Computed values

At the r2SCAN+rVV10 level, Hg4CdS5 in P3m1, no. 156 shows an energy above hull of 36 meV/atom, a cohesive energy of 2.28 eV/atom, a density of 7.00 g/cm³ and a formation energy with spin-orbit coupling of -0.323 eV/atom.